Calculations on Ba2CuO2F in R-3m with r2SCAN meta-GGA yield an energy separation between the two highest valence bands of 0.00 eV.

Calculations on MgIr2O6(001) in P4_2/mnm (top layer half a plane of MgO2, then IrO2) with r2SCAN meta-GGA yield a magnetic moment within the atomic spheres of the uppermost Ir atoms of 0.26 μB.

With r²SCAN+rVV10, we obtain for C24H16F4I2N2 in P-1 an elastic stiffness C11 of 49.1 GPa, an elastic stiffness C12 of 23.7 GPa, an elastic stiffness C13 of 16.0 GPa, an elastic stiffness C22 of 24.3 GPa, an elastic stiffness C23 of 10.7 GPa and an elastic stiffness C33 of 14.7 GPa.

With r2SCAN meta-GGA, we obtain for Zn9SnS10 in C2 a compression modulus of 70 GPa.

Calculations on the MgSe0.875Te0.125/In0.375Al0.625As heterojunction, coherently strained to (110)-oriented InP with HSE06+SOC (remark: this method failed a lab check: barrier for electrons) yield a conduction-band edge of In0.375Al0.625As above that of MgSe0.875Te0.125 of -0.290 eV.

With r2SCAN meta-GGA, we obtain for Mo5CrSi2 in P-4m2 a net spin moment of 0.1 μB/atom.

With r²SCAN+U, we obtain for CsK2CeBr6 in P21/c a hull distance of 35 meV atom⁻¹ and a density of 3.33 g/cm3.

With rev-vdW-DF2, we obtain for AlBN2 in Pm (under biaxial strain of -0.75% in the (100) plane) a strain energy per atom of 1.047 meV atom⁻¹ and a direction-averaged in-plane stress σ_ip (positive for tension) of -2.288 GPa.

With DD-r²SCANH with spin-orbit coupling, we obtain for Pb2CdS3 in Pnma an E_g^dir − E_g (DD-r2SCANH) of 0.00 eV.

With r²SCAN+SOC, we obtain for electrons in MgGeSe2 in P-3m1 a maximum power factor divided by relaxation time at room temperature of 20 ×10¹⁰ W/(m K² s), a maximum power factor divided by relaxation time at 600 K of 75 ×10¹⁰ W/(m K² s) and a maximum power factor divided by relaxation time at 900 K of 140 ×10¹⁰ W/(m K² s).

With DFT (PBE), we obtain for BeAlSiO4(OH) in P2_1/c a compression modulus of 143 GPa. Measurements on it find a bulk modulus of 159 GPa (euclase, single crystal, isothermal, pressure derivative assumed 4, static compression).

With r²SCAN+U, we obtain for CrTi3Sn2(PO4)6 in R3 a chromium site moment of 2.39 μB.

Calculations on non-crystalline Zn0.48Sn0.35Ga0.17O1.44 with r²SCAN+rVV10 (remark: a learned potential made the glass; this method failed its lab check; its conductivities tend to be low) yield a thermal conductivity (Allen-Feldman, 600 K) of 0.903 W/m·K.

With r²SCAN+rVV10 with HSE06 band edges, we obtain for a Co_Zn center in wurtzite ZnTe in P6_3mc a transition level ε(0/-) measured from the VBM of 1.36 eV and a transition level ε(0/-) measured down from the CBM of 0.99 eV.

Calculations on BaSnS3 in R-3c with DFT (PBEsol) yield a softest optical mode frequency at q = 0 (negative if unstable) of -36.28 cm-1.

With r2SCAN meta-GGA, we obtain for LaNi2SnP in P4/nmm an atomic volume of 18 Å³ per atom.

With r2SCAN meta-GGA, we obtain for RbNb2PS10 in Pc an elastic stiffness C46 of -2.4 GPa.

With r²SCAN+rVV10, we obtain for As2Se3 in R-3m a hole effective mass m_h* in the (001) plane of 0.37 m₀ and a m_h* (∥ c) of 0.34 m₀.

Calculations on Fe4Co8GaSi3 in R-3m with r2SCAN meta-GGA yield an elastic stiffness C11 of 412 GPa, an elastic stiffness C12 of 149 GPa, an elastic stiffness C13 of 122 GPa, an elastic stiffness C33 of 439 GPa, an elastic stiffness C44 of 106 GPa and an elastic stiffness C14 of 37.3 GPa.

Calculations on ScNiSn2 in Cmcm with r2SCAN meta-GGA yield a nearest-neighbour bond length d(Ni–Sn) of 2.39 angstrom and a nearest-neighbour bond length d(Sc–Ni) of 3.18 angstrom.

Calculations on an Al_Si center in 6H-SiC in P6_3mc (2a position with (x, y, z) = (0, 0, 0)) with DD-RSH-CAM (remark: further charges may be stable) yield a zero-phonon line for electron capture in charge state 0 of 2.46 eV, a Franck–Condon relaxation energy on electron trapping by the 0 charge state of 0.33 eV, an average vibrational quantum for electron capture by a centre of charge 0 of 87 meV, a HR factor S, lower limit (e⁻ capture, charge state 0) of 3.8, a classical electron capture barrier ΔE_b (initial charge 0) of 3.38 eV and an emission peak energy for radiative electron capture in charge state 0 of 2.12 eV.

Calculations on C8H16N6NiO4 in P2_1/c with r²SCAN+rVV10 yield a principal component of the electric field gradient at the nickel site of -17.6 ×10²¹ V/m², an EFG asymmetry parameter η at the Ni site of 0.36, a Ni quadrupolar coupling constant C_Q (absolute value) of 69.0 MHz and a highest nuclear quadrupole resonance frequency of nickel of 35.2 MHz.

Calculations on LiTi2C in Cm with DFT (PBEsol) yield an atomic volume of 15 Å³ per atom.

With r²SCAN shifted to the HSE06 gap, we obtain for Ca5V3O12Cl in P63/m a refractive index in the long-wavelength limit of 1.91, a clamped-ion dielectric permittivity ε(∞) of 3.66, a refractive index n (λ = 589 nm) of 1.95, a Δn (long-wavelength limit) of 0.018, a birefringence (λ = 589 nm) of 0.020 and an Abbe number of 31.

With r2SCAN meta-GGA, we obtain for TiPd4Pt in Cmmm a reflectivity at 450 nm of 67 %, a reflectivity at 550 nm of 65 %, a reflectivity at 633 nm of 67 % and a reflectivity at 650 nm of 67 %.

With r²SCAN+U, we obtain for CuZnP2O7 in P-1 a Zn quadrupolar coupling constant C_Q (absolute value) of 17.3 MHz and a highest nuclear quadrupole resonance frequency of zinc of 5.01 MHz.

Calculations on BaAu2F12 in P-4m2 with r2SCAN meta-GGA (remark: signs depend on the cell's orientation) yield a NLO coefficient d31 of -0.67 pm/V.

Calculations on Fe2HfSnO6 in P1 with r²SCAN+U yield a CBM effective mass of 0.40 m₀.

Calculations on C20H36Sn2 in P-1 with r2SCAN meta-GGA yield an E_g (r2SCAN, no SOC) of 2.55 eV.

With HSE06 hybrid DFT, we obtain for V2W3C2N3 in P-6m2 a calculated VBM–CBM gap of 0.0 eV.

With r²SCAN+rVV10, we obtain for I-4 Ni3P(110) on Fm-3m KH(100) (remark: this method failed a lab check: work of separation) a work per unit area to separate the interface into two free surfaces of 1.07 J m-2.

With r2SCAN meta-GGA, we obtain for TaPdPt2 in Pmmn a compression modulus of 267 GPa.